Calculated properties

Compound	Symmetry	System	Functional	Remark	Result	expt.
InAl$_{3}$As$_{4}$	P$\bar{4}$3m, #215	-	PET-OMAD-S (machine-learned potential)	-	modulus of rigidity (Hill average) 31.84 GPa; Hill-averaged Young's modulus 81.77 GPa; second-order elastic constant C$_{11}$ 90.79 GPa; second-order elastic constant C$_{12}$ 49.35 GPa; second-order elastic constant C$_{44}$ 42.46 GPa; Poisson's ratio (Hill) 0.284	-
CsCl-type CsI	-	neutral interstitial Cs (Cs$_\text{i}$), in the cesium-rich limit, using a cell of 32 atoms	PBE	-	E$_{f}$ 2.5 eV	-
Ca$_{3}$PtN$_{4}$	Immm, #71	-	r2SCAN+rVV10	-	net magnetization 0.0 Bohr magnetons per atom	-
Sb2SeTe2	R3m	sheet, 3 layers	PBE+D3	doubtful	E$_{vac}$ − E$_{CBM}$ 4.1 eV	-
elpasolite Cs$_{2}$NaYCl$_{6}$	-	-	PBEsol	-	Poisson's ratio (Hill) 0.269; longitudinal wave speed c$_{L}$ in a polycrystal 3.336 km/s; isotropic aggregate V$_{S}$ 1.875 km/s; elastic-constant Debye temperature T$_{D}$ 199.3 K	-
GaPSe3	R-3	-	HSE06+D3	-	net magnetization 0.0 Bohr magnetons per atom	-
MnF4	I4/mmm	-	r2SCAN+U	-	ρ$_{calc}$ 3.78 g/cm³	-
AlB2-type ScB$_{2}$	P6/mmm, #191	-	LDA	doubtful; without LO-TO splitting	highest-frequency Γ mode without LO–TO splitting 785 1/cm	-
AuNbS$_{2}$	P6$_{3}$/mmc, #194	-	r2SCAN	-	ρ$_{calc}$ 7.82 g/cm³; energy above the convex hull of competing phases -38 meV per atom; density of states at the Fermi level 0.05 per eV per atom	-
Y$_{3}$Mn$_{3}$Te$_{8}$	R$\bar{3}$m, #166	-	PBE	-	ρ$_{calc}$ 5.26 g/cm³; cohesive energy per atom 3.88 eV per atom; density of states at the Fermi level 0.23 per eV per atom	-
Li$_{4}$AsH	I4$_{1}$/a, #88	uniaxial strain ε = -0.75% along [001]	r2SCAN+D3(BJ)-ATM	-	static dielectric constant 19	-
SiC	Imm2, #44	-	PBEsol	-	bulk elastic modulus 191 GPa	SiC (β (cubic), F-43m): bulk modulus = 224 GPa
Ge$_{5}$Si	P3m1, #156	+2.25% (11$\bar{2}$0) biaxial strain	PBEsol	-	frequency of the lowest Γ-point optical mode (negative values denote imaginary frequencies) 56.79 1/cm	-
HfSnC2	P-4m2	-	vdW-DF-cx	-	frequency of the lowest Γ-point optical mode (negative values denote imaginary frequencies) 116.8 1/cm	-
InSc2N3	P3m1	-	GLLB-SC	-	theoretical E$_{g}$ 3.0 eV	-
CoB2O4	Imm2	-	r2SCAN+U	-	ρ$_{calc}$ 4.08 g/cm³; energy above the convex hull of competing phases 39 meV per atom	-
Tl4PtS2Cl2	Pbam	-	r2SCAN	-	ρ$_{calc}$ 8.10 g/cm³; energy above the convex hull of competing phases 44 meV per atom; cohesive energy per atom 3.26 eV per atom	-
Na$_{2}$BrCl	P4/mmm, #123	-	PBEsol	-	ρ$_{calc}$ 2.796 g/cm³; nearest-neighbor distance averaged over all atoms 2.881 Å; mean Cl–neighbor distance (6 nearest neighbors) 2.883 Å; mean Br–neighbor distance (6 nearest neighbors) 2.883 Å	-
Ac$_{2}$MnPtO$_{6}$	Fm$\bar{3}$m, #225	-	r2SCAN+U	-	maximum local magnetic moment 3.93 Bohr magnetons; J$_{s}$ 0.00 T; energy by which FM order is favored over the best competing order -61 meV per magnetic atom	-
Ag$_{2}$CuAsS$_{4}$	Pmn2$_{1}$, #31	-	DD-r2SCANH with spin-orbit coupling	-	DD-r2SCANH minimum direct gap minus fundamental gap 0.00 eV	-
Sr2Au2ZnAs	Pmma	-	r2SCAN	-	ρ$_{calc}$ 7.97 g/cm³; energy above the convex hull of competing phases 74 meV per atom; cohesive energy per atom 3.28 eV per atom; density of states at the Fermi level 0.50 per eV per atom	-
MnFeO3	Cc	start: r²SCAN	spin-polarised G0W0 from r2SCAN (with PBEsol+U's spin-orbit coupling added)	-	spin–orbit-corrected G₀W₀(r²SCAN) bandgap 1.38 eV; splitting between majority- and minority-spin CBMs in r²SCAN-based G0W0 with spin-orbit interaction 0.00 eV; E(lowest empty d) − E$_{CBM}$ (G₀W₀/r²SCAN + SOC) 0.00 eV	-
PdTc(SO4)3	R-3	-	r2SCAN	-	maximum local magnetic moment 1.68 Bohr magnetons; J$_{s}$ 0.00 T; energy by which FM order is favored over the best competing order -22.4 meV per magnetic atom	-
KNaSi$_{2}$	C2/c, #15	-	r2SCAN	-	volume 29 A^3/atom	-